First-principles data

When Sc3Ru2 in I4/mmm is calculated with r2SCAN, the wavelength (dip in reflectance) is 420 nm and the reflectance (dip in reflectance) is 39 %.
We ran r2SCAN on Fe4Rh2GaSi in P-4m2 and found that its wavelength (dip in reflectance) is 440 nm and its reflectance (dip in reflectance) is 45 %.
We ran r2SCAN on CeNiAl in P-62m and found that its wavelength (dip in reflectance) is 580 nm and its reflectance (dip in reflectance) is 50 %.
We ran r2SCAN on Sr2AgGeSi2 in Fmmm and found that its wavelength (dip in reflectance) is 400 nm and its reflectance (dip in reflectance) is 41 %.